Zr2GaGe3 (#38) / DFT (r2SCAN) / interband ε2 (0.5 eV) 43 / interband ε2 (0.75 eV) 31 / interband ε2 (1 eV) 23 / interband ε2 (1.25 eV) 23 / interband ε2 (1.5 eV) 27 / interband ε2 (2 eV) 25
Mg(VO)2(PO4)2 (#14), temperature: 300 K / r2SCAN+U / median free path (heat carriers) 33 nm / median speed (heat carriers) 3.8 km/s / median lifetime (heat carriers) 8.3 ps
Sr3Mg2As4 (C2/m) / r2SCAN+rVV10 / energy of formation -1.2 eV/atom
La2Zn2AsSbO2 (P4mm) / DFT-PBEsol / lowest optical phonon at the zone centre (negative if imaginary) 56.04 cm⁻¹
TiSe (#62) / DFT (r2SCAN) / density 5.95 g/cm³ / energy above competing phases 13 meV/atom / states at Fermi level 0.25 per eV per atom
ZrAuAl (#216), (001) plane strained biaxially by +1% / DFT-PBEsol / volume 21 Å³/atom
NbTaSi2C4 (P3m1), -2.4% uniaxial strain along [11-20], other dimensions held / DFT (r2SCAN) / mean distance to the nearest neighbour 1.940 Å / shortest distance from Nb to its first shell of neighbours 2.029 Å / longest distance from Nb to its first shell of neighbours 2.198 Å
Pd2Zn2In (#127) / DFT (r2SCAN) / quadrupole coupling size (Zn) 9.10 MHz / highest NQR line (Zn) 2.43 MHz / field gradient Vzz (In) 17.8 ×10²¹ V/m² / field gradient's asymmetry (In) 0.00 / quadrupole coupling size (In) 333 MHz / highest NQR line (In) 55.4 MHz
NaCaSiO3(OH) (#4) / DFT (r2SCAN) / rms displacement at 298 K (Na, a) 0.111 Å / rms displacement at 298 K (Na, b) 0.108 Å / rms displacement at 298 K (Na, c) 0.167 Å / rms displacement at 298 K (Ca, a) 0.085 Å / rms displacement at 298 K (Ca, b) 0.076 Å / rms displacement at 298 K (Ca, c) 0.083 Å
Ba2CaNbSe6 (#12) / DFT-PBEsol / energy of formation -1.4 eV/atom
ErBi–InAs (001) interface / r2SCAN with HSE06 band edges (remark: this method failed its lab check; 4f levels left out) / electron barrier -0.56 eV / hole barrier 0.81 eV
Ba2Pd6CuGe (C2/m) / DFT (r2SCAN) / permittivity at 633 nm (ε1) 1.6 / permittivity at 633 nm (ε2) 20
CaLaAsTe (R3m) / r2SCAN+rVV10 / bulk over shear modulus 1.60 / longitudinal sound speed 4.34 km/s / transverse sound speed 2.53 km/s / mean sound speed 2.81 km/s / Debye temperature 267 K / minimum lattice thermal conductivity 0.53 W/(m K)
ullmannite-type IrSbSe (#198), S substituting for Se, at the chemical potential limit most favorable to the defect / r2SCAN with HSE06 band edges / formation energy with Fermi level at valence band top (charge 0) 0.10 eV
W2SO5 (#99), (110) plane strained biaxially by +1.5% / hybrid DFT (HSE06) / volume 20 Å³/atom
Y2HfCo2 (Immm) / DFT (r2SCAN) / elastic constant (C44) 25.6 GPa / elastic constant (C55) 42.0 GPa / elastic constant (C66) 42.0 GPa
YbAgF4 (I4/mcm) / r2SCAN shifted to the HSE06 gap / refractive index at long wavelengths 1.66 / electronic permittivity 2.74 / refractive index at 589 nm 1.70 / birefringence at long wavelengths 0.083 / birefringence at 589 nm 0.115 / Abbe number 15
Sb2TeSe2 (#12) / hybrid DFT (HSE06) / theoretical band gap 0.7 eV
NdPmO2Se (P3m1) / DFT (r2SCAN) / energy of formation -3.3 eV/atom
Zr2N2Se (P63/mmc), electrons / r2SCAN + spin-orbit coupling (remark: The undoped crystal's own electrons and holes change the coefficient by 10 μV/K or more up to 10¹⁹ per cm³ at 900 K, and the second set's often at heavier doping and lower temperature too. Those values hang on the gap, and on giving electrons and holes the same relaxation time. r2SCAN usually makes a gap too narrow) / Seebeck coefficient at 600 K (doping 1e+18 per cm³) -534 μV/K / Seebeck coefficient at 600 K (doping 1e+19 per cm³) -343 μV/K / Seebeck coefficient at 600 K (doping 1e+20 per cm³) -159 μV/K / Seebeck coefficient at 600 K (doping 1e+21 per cm³) -48 μV/K
Cs2TaBr4F2 (#12) / r2SCAN+rVV10 / electrons per atom (filled shells, Cs 5p) 6.0 / band centre from the valence band top (filled shells, Cs 5p) -8.67 eV / electrons per atom (filled shells, Ta 5d) 2.9 / band centre from the valence band top (filled shells, Ta 5d) -4.23 eV / electrons per atom (filled shells, Br 4p) 5.5 / band centre from the valence band top (filled shells, Br 4p) -3.45 eV
K3Ba2US6 (#12) / hybrid DFT (HSE06) / theoretical least direct gap 2.80 eV
Ba3LaY3O9 (#146) / DFT (r2SCAN) (remark: doubtful) / hole mass (harmonic mean over directions) 1.682 m_e
Hf6GeAs3P2 (C2/m) / DFT (r2SCAN) / mean Bader charge (Hf) 1.73 e / mean Bader charge (Ge) -1.69 e / mean Bader charge (As) -1.60 e / mean Bader charge (P) -1.95 e